Computed values

r2SCAN+rVV10 predicts that C6H13NO4 in P2/c has a cell volume V (48 atoms) of 431.5 Å³.

PBEsol gives CsTiO6Cl in P312 a cell volume V (Z = 1) of 137.1 Å³.

PET-OMat-S (machine-learned potential) predicts that Co4Pt4Ni in I4/mmm has a cell volume V (Z = 2) of 237.1 Å³.

PET-OMAD-S (machine-learned potential) gives tetragonal CsRb₂KH₄ in No. 123 a cell volume V of 211.7 Å³, a number of atoms in the cell of 8 and a volume per atom of 26.47 Å³.

rev-vdW-DF2 gives trigonal In₃GaTe₂Se₂ in No. 156 a cell volume V of 254.3 Å³ and a number of formula units Z of 1.

r2SCAN gives rock-salt ScN in No. 225 a cell volume V (8 atoms) of 91.73 Å³ and a volume per atom of 11.47 Å³.

PBEsol gives monoclinic Be₄HfTi₃Si₄ in No. 10 a cell volume V of 153.4 Å³ and a number of formula units Z of 1.

r2SCAN+U predicts that BaSm2CoO5 in Imm2 has a cell volume V of 261.9 Å³ and a number of atoms in the cell of 18.

r2SCAN+rVV10 gives rhombohedral H₄SnNBr₃ in No. 146 a cell volume V (hexagonal axes) of 594.8 Å³ and a number of atoms in the cell of 27.

PBEsol predicts that MoRu3Si4 in P-6m2 has a cell volume V of 107.4 Å³ and a number of formula units Z of 1.

r2SCAN predicts that tetragonal Sc₂RhPd in No. 123 has a cell volume V (Z = 1) of 68.80 Å³.

MACE-MPA-0 (machine-learned potential) gives trigonal InGaN₂ in No. 156 a cell volume V of 166.5 Å³, a number of formula units Z of 3 and a volume per atom of 13.88 Å³.

r2SCAN+rVV10 gives monoclinic Cs₃Y₂BiSe₆ in No. 12 a cell volume V (24 atoms) of 780.2 Å³.

r2SCAN predicts that monoclinic Zr₂Se₃ in No. 12 has a cell volume V (20 atoms) of 465.0 Å³.

r2SCAN gives Pd7Sc2Nb12Mo8Se8S32 in R3m a cell volume V (hexagonal axes, Z = 3) of 3879 Å³.

r2SCAN+D3(BJ) predicts that trigonal Zr₃S₅Te in No. 156 has a cell volume V (Z = 1) of 216.2 Å³.

EAM (force field) gives orthorhombic MgAg₂ in No. 63 a cell volume V of 224.3 Å³ and a number of formula units Z of 4.

r2SCAN gives rhombohedral Li₄HgP₂ in No. 166 a cell volume V (hexagonal axes, Z = 3) of 397.8 Å³.

PBE gives trigonal InNO₄ in No. 154 a cell volume V (Z = 3) of 187.9 Å³.

PBEsol gives rhombohedral MoCoSi₄ in No. 166 a cell volume V (hexagonal axes) of 251.5 Å³, a number of atoms in the cell of 18 and a volume per atom of 13.97 Å³.

r2SCAN+rVV10 gives monoclinic AgCuSe in No. 12 a cell volume V of 206.0 Å³ and a number of atoms in the cell of 12.

r2SCAN predicts that tetragonal PbCdSSe in No. 123 has a cell volume V of 99.45 Å³ and a number of formula units Z of 1.

PET-MAD-S 1.6 (machine-learned potential) predicts that orthorhombic Zr₃TiNb₂Ge₄ in No. 38 has a cell volume V of 359.4 Å³ and a number of atoms in the cell of 20.

B3LYP predicts that ScRh3 in Pm-3m has a cell volume V (Z = 1) of 61.16 Å³.

r2SCAN gives tetragonal ThAu₂Si₂ in No. 139 a cell volume V (Z = 2) of 191.5 Å³.

PBE gives rhombohedral W₃Mn in No. 166 a cell volume V (hexagonal axes) of 179.6 Å³ and a number of formula units Z of 3.

MACE-MPA-0 (machine-learned potential) predicts that monoclinic CuCrWS₄ in No. 10 has a cell volume V (7 atoms) of 140.4 Å³ and a volume per atom of 20.06 Å³.

r2SCAN predicts that tetragonal ScInSn₂ in No. 123 has a cell volume V of 98.20 Å³, a number of formula units Z of 1 and a volume per atom of 24.55 Å³.

SevenNet-0 (machine-learned potential) gives LiAg2H6 in P321 (remark: doubtful: it relaxed to a cell whose proportions differ from the given one's by over 8%) a cell volume V (9 atoms) of 86.78 Å³.

PBEsol predicts that HfNi2Cu4Ga6 in Immm has a cell volume V (Z = 2) of 347.9 Å³.

PBEsol predicts that orthorhombic Ba₂Sr₂La₁₂Ni₁₆Sn₂₉Sb₃ in No. 35 has a cell volume V (Z = 2) of 2975 Å³.

optPBE-vdW predicts that rhombohedral Mn₂Co₄AlGe in No. 166 has a cell volume V (hexagonal axes) of 281.1 Å³ and a number of atoms in the cell of 24.